{"compound": "ZnO", "system": "zinc divacancy", "method": "DFT (r2SCAN)", "remark": "the host may rearrange around v_Zn–v_Zn(-1)", "pairing energy for (Va_Zn–Va_Zn)′ from Va_Zn′ + Va_Zn× (energy cost of separating the pair) [eV]": 0.10}